Computed values

IrRhV (Cmcm, #63); r²SCAN; elastic constant C11: 427 GPa; elastic constant C12: 213 GPa; elastic constant C13: 262 GPa; elastic constant C22: 448 GPa; elastic constant C23: 215 GPa; elastic constant C33: 398 GPa
BiMnO(PO4) (P-1); r2SCAN+U; elastic constant C44: 40.7 GPa; elastic constant C55: 38.5 GPa; elastic constant C66: 33.9 GPa; elastic constant C14: 5.3 GPa; elastic constant C15: -3.3 GPa; elastic constant C16: 14.2 GPa
MgRhRuZr (F-43m, #216); r²SCAN; elastic constant C11: 268 GPa; elastic constant C12: 110 GPa; elastic constant C44: 68.8 GPa
Co2Fe2Ge (R-3m, #166); r²SCAN; elastic constant C11: 345 GPa; elastic constant C12: 121 GPa; elastic constant C13: 98.7 GPa; elastic constant C33: 332 GPa; elastic constant C44: 74.1 GPa; elastic constant C14: -40.0 GPa
Cd2TeS (R3m); r2SCAN+rVV10 and r2SCAN; elastic constant C11: 74.3 GPa; elastic constant C12: 38.8 GPa; elastic constant C13: 35.9 GPa; elastic constant C33: 81.6 GPa; elastic constant C44: 11.6 GPa; elastic constant C14: -6.2 GPa
Ni2P3Zr2 (C2/m, #12); r²SCAN; elastic constant C11: 271 GPa; elastic constant C12: 89.2 GPa; elastic constant C13: 125 GPa; elastic constant C22: 275 GPa; elastic constant C23: 130 GPa; elastic constant C33: 231 GPa
Ag3Ca2Sn2 (C2/m, #12); r²SCAN; elastic constant C46: 0.6 GPa
La2RuZn (P2_1/m, #11); r²SCAN (remark: elastically unstable); elastic constant C11: 63.8 GPa; elastic constant C12: 42.8 GPa; elastic constant C13: 37.4 GPa; elastic constant C22: 80.1 GPa; elastic constant C23: 54.5 GPa; elastic constant C33: 78.5 GPa
CaScGe2 (Amm2); r²SCAN; elastic constant C11: 149 GPa; elastic constant C12: 47.9 GPa; elastic constant C13: 23.6 GPa; elastic constant C22: 135 GPa; elastic constant C23: 39.0 GPa; elastic constant C33: 122 GPa
Al3NiSi2Y3 (P-62m, #189); r²SCAN; elastic constant C11: 163 GPa; elastic constant C12: 57.3 GPa; elastic constant C13: 63.8 GPa; elastic constant C33: 190 GPa; elastic constant C44: 102 GPa
Al4MnPt2 (R-3m, #166); r²SCAN; elastic constant C11: 268 GPa; elastic constant C12: 118 GPa; elastic constant C13: 76.4 GPa; elastic constant C33: 274 GPa; elastic constant C44: 65.6 GPa; elastic constant C14: -21.1 GPa
Mn5Cr4O12 (P-1); r2SCAN+U; elastic constant C44: 81.4 GPa; elastic constant C55: 42.0 GPa; elastic constant C66: 82.3 GPa; elastic constant C14: 3.7 GPa; elastic constant C15: -0.4 GPa; elastic constant C16: -1.9 GPa
CdTe (R-3m); r2SCAN+rVV10 (remark: elastically unstable); elastic constant C11: 47.9 GPa; elastic constant C12: 20.2 GPa; elastic constant C13: 4.3 GPa; elastic constant C33: 20.9 GPa; elastic constant C44: -3.3 GPa; elastic constant C14: -0.5 GPa
ClH2HgN (Pmma, #51); r2SCAN+rVV10; elastic constant C44: 17.7 GPa; elastic constant C55: 5.9 GPa; elastic constant C66: 8.4 GPa
Cr2O11Ti4 (P-1, #2); r2SCAN+U; elastic constant C45: 16.9 GPa; elastic constant C46: 12.3 GPa; elastic constant C56: -14.9 GPa
Ba2Cu2Mg (P4/mbm, #127); r²SCAN (remark: elastically unstable); elastic constant C11: 20.2 GPa; elastic constant C12: 29.3 GPa; elastic constant C13: 20.5 GPa; elastic constant C33: 42.5 GPa; elastic constant C44: 17.7 GPa; elastic constant C66: 18.5 GPa
Ni4P4Ti5 (I4/m, #87); r²SCAN; elastic constant C16: -5.9 GPa
Tl3B3S10 (P-1); r²SCAN; elastic constant C24: -10.8 GPa; elastic constant C25: -1.9 GPa; elastic constant C26: 4.9 GPa; elastic constant C34: -14.7 GPa; elastic constant C35: -7.4 GPa; elastic constant C36: 5.3 GPa
AgAu5 (P-62m, #189); r²SCAN; elastic constant C11: 187 GPa; elastic constant C12: 137 GPa; elastic constant C13: 112 GPa; elastic constant C33: 192 GPa; elastic constant C44: 20.9 GPa
Fe3NiO24P6V2 (P1, #1); r2SCAN+U; elastic constant C44: 45.3 GPa; elastic constant C55: 42.9 GPa; elastic constant C66: 52.9 GPa; elastic constant C14: 9.3 GPa; elastic constant C15: 0.9 GPa; elastic constant C16: -1.6 GPa
As2CaO8V (C2/m, #12); r2SCAN+U; elastic constant C11: 101 GPa; elastic constant C12: 55.8 GPa; elastic constant C13: 31.3 GPa; elastic constant C22: 221 GPa; elastic constant C23: 54.8 GPa; elastic constant C33: 107 GPa
Al3Ni2Y2 (C2/m, #12); r²SCAN; elastic constant C11: 134 GPa; elastic constant C12: 76.2 GPa; elastic constant C13: 57.0 GPa; elastic constant C22: 170 GPa; elastic constant C23: 75.0 GPa; elastic constant C33: 172 GPa
AsFe2S3 (Pm, #6); r²SCAN; elastic constant C11: 284 GPa; elastic constant C12: 102 GPa; elastic constant C13: 48.9 GPa; elastic constant C22: 239 GPa; elastic constant C23: 39.3 GPa; elastic constant C33: 371 GPa
NSbZn (Cm, #8); r2SCAN+rVV10; elastic constant C11: 71.5 GPa; elastic constant C12: 32.2 GPa; elastic constant C13: 5.7 GPa; elastic constant C22: 60.1 GPa; elastic constant C23: 0.7 GPa; elastic constant C33: 13.6 GPa
AgBaLaS3 (Pnma, #62); r2SCAN+rVV10; elastic constant C44: 36.7 GPa; elastic constant C55: 16.6 GPa; elastic constant C66: 29.2 GPa
Cr(N2H5)2(SO4)2 (P-1); r2SCAN+rVV10; elastic constant C45: 0.1 GPa; elastic constant C46: 2.3 GPa; elastic constant C56: 4.3 GPa
CaMg6Sc (P4/mmm, #123); r²SCAN; elastic constant C11: 46.0 GPa; elastic constant C12: 34.8 GPa; elastic constant C13: 31.0 GPa; elastic constant C33: 48.6 GPa; elastic constant C44: 36.4 GPa; elastic constant C66: 38.4 GPa
Ba2Ga4Rh5 (Fmmm, #69); r²SCAN; elastic constant C11: 178 GPa; elastic constant C12: 49.0 GPa; elastic constant C13: 95.4 GPa; elastic constant C22: 123 GPa; elastic constant C23: 82.0 GPa; elastic constant C33: 145 GPa
PtRhF6 (P-1); r²SCAN; elastic constant C45: -2.2 GPa; elastic constant C46: 5.9 GPa; elastic constant C56: 22.1 GPa
Sr4CaB3N6 (Im-3m); r²SCAN; elastic constant C11: 147 GPa; elastic constant C12: 53.9 GPa; elastic constant C44: 36.4 GPa
NbCo2Zn (Fm-3m); r²SCAN; elastic constant C11: 268 GPa; elastic constant C12: 134 GPa; elastic constant C44: 129 GPa
hieratite (F6K2Si); r²SCAN; elastic constant C11: 39.0 GPa; elastic constant C12: 17.5 GPa; elastic constant C44: 12.5 GPa